Simulation summary

tetragonal ordered Ba0.8Sr0.2Mg [P4/mmm]
functional: DFT-r2SCAN
density of electronic states at εF: 0.77 per eV per atom

monoclinic (NH4)2SO3·H2O [P21/c]
functional: r²SCAN+rVV10
electron DOS effective mass: 1.3 m_0
300 K effective density of conduction-band states NC: 3.6e+19 per cm³
energy distance from the lowest conduction band to the next: 0.28 eV
hole eff. mass: 18 m_0
valence-band density-of-states effective mass: 14 m_0
effective density of states at the valence band edge at 300 K: 1.3e+21 per cm³

Cs2ZnTe2 [Ibam]
functional: r²SCAN+rVV10
principal EFG component Vzz at the Cs site: -3.79 ×10²¹ V/m²
EFG asymmetry parameter η at the Cs site: 0.89
absolute value of the nuclear quadrupole coupling constant of cesium: 0.314 MHz
position of the highest-frequency peak in the cesium NQR spectrum: 0.062 MHz
principal EFG component Vzz at the Zn site: 0.84 ×10²¹ V/m²
EFG asymmetry parameter η at the Zn site: 1

tetragonal Ag1 Al1 Ge1 O4 [I-4], 300 K
functional: DFT-r2SCAN
median phonon mean free path for heat conduction: 15 nm
median velocity of the phonons responsible for heat conduction: 2.1 km s⁻¹
median heat-carrier lifetime: 8.2 ps

Rb2SnO3 [Cmcm]
functional: DFT-HSE06
calculated smallest valence-to-conduction band separation at the same k-point: 4.01 eV

monoclinic Ag2 Al2 S3 Se1 [C2], (001) surface, Ag-terminated, with Se beneath, from the bulk band edges
functional: DFT-HSE06
surface electron affinity χ: 3.51 eV

triclinic Au6 Ga1 Si1 [P-1]
functional: DFT-r2SCAN
L* (CIELAB colour): 90
a* value: -1
CIELAB b*: 3
colour coordinate C* (CIELAB): 3

rhombohedral Al1 P1 S1 Zn1 [R3m], 600 K
functional: DFT-r2SCAN
force from third-order IFCs as % of that from second-order IFCs at classical thermal displacements: 25
four-phonon scattering as a percentage of all scattering of heat-carrying phonons: 16
wave-like tunneling share of κL in percent: 1

orthorhombic Ru6 Ti1 V5 [Immm]
functional: r²SCAN with spin–orbit coupling
orbital contribution to the Ti magnetic moment with spins oriented along the c axis: -0.002 Bohr magnetons
orbital moment μL of Ti for spins parallel to the a axis: -0.003 Bohr magnetons

W2SSe3 [Pmm2], neutral S vacancy, 24-atom cell
functional: HSE06+D3(BJ)
calculated max. energy gap near EF: 0.815 eV
calculated energy gap between occupied and unoccupied states: 0.815 eV

orthorhombic Ac3 O6 Tl1 [Cmc21]
functional: DFT-r2SCAN
principal EFG component Vzz at the Tl site: -20.6 ×10²¹ V/m²
EFG asymmetry parameter η at the Tl site: 0.60

tetragonal Cu3 Mn1 [I4/mmm]
functional: DFT-r2SCAN
net magnetic moment μ: 1.03 Bohr magnetons per atom

cubic Os2 U1 Zn20 [Fd-3m]
functional: DFT-r2SCAN
N(EF) including spin-orbit coupling: 0.30 per eV per atom

monoclinic lithium manganese silicate (Li2MnSiO4) [Pc]
functional: r²SCAN+U shifted to the HSE06 gap
absorption threshold for vertical transitions at α = 1 μm⁻¹: 5.11 eV
calculated excess of the optical onset over the energy gap: 0.30 eV
absorption threshold for vertical transitions at α = 10 μm⁻¹: 6.48 eV
589 nm absorption coefficient due to k-conserving transitions: 0.00 per μm
ideal solar cell efficiency for a 0.5 μm thick absorber with direct absorption only: 0.0 %

tetragonal Fe2 Pt9 Sc1 [P4/mmm]
functional: DFT-r2SCAN
volume dependence of the magnetic moment, ∂ln m/∂ln V: 0.39
K: 238 GPa

tetragonal Ir1 Ni5 Rh2 [I4/mmm]
functional: DFT-r2SCAN
volume dependence of the magnetic moment, ∂ln m/∂ln V: 2.14
K: 229 GPa